Simulation summary

C17H11MnN5S2 (space group C2/c) | r²SCAN+rVV10 | net moment: 5.00 μB/formula unit
TlAgSe2 (space group P-31m) | revPBE+D3 (remark: D3 may have made this false) | net moment: 0.00 μB/formula unit
KLaSnRuO6 (space group F-43m) | vdW-DF-cx (remark: another spin order may be lower) | net moment: 1.98 μB/formula unit
La2O2(SO4) (space group C2/c) | PBE0 | net moment: 0.00 μB/formula unit
Cu2AlBSe4 (space group I-4) | r²SCAN | net moment: 0.00 μB/formula unit
CoPt (space group P4/nmm) | HSE12s (remark: doubtful: the cells may be in different spin or electronic states, so their differences needn't come from the stated change) | net moment: 2.59 μB/formula unit
Cu3ZnRuIr3Te16 (space group R-3) | r²SCAN+rVV10 | net moment: 0.00 μB/formula unit
Ca3P2 (space group P-3m1) | r²SCAN | net moment: 0.00 μB/formula unit
FeCo (space group R-3m) | GGA-PBEsol | net moment: 4.20 μB/formula unit
MgLa3Ce3Sn (space group P-4m2) | GGA-PBEsol (remark: another spin order may be lower) | net moment: 2.38 μB/formula unit
Li8PbCd3Sn4S15 (space group Pm) | r²SCAN | net moment: 0.00 μB/formula unit
Gd5Ge3C (space group P63/mcm) | r²SCAN | net moment: 0.00 μB/formula unit
YNi2B2C (space group I4/mmm) | r²SCAN | net moment: 0.00 μB/formula unit
CoBeB (space group Pnma) | GGA-PBE | net moment: 0.00 μB/formula unit
Cs2Li2SiO4 (space group P-1) | r²SCAN | net moment: 0.00 μB/formula unit
LuYFe4 (space group F-43m) | GGA-PBEsol | net moment: 5.73 μB/formula unit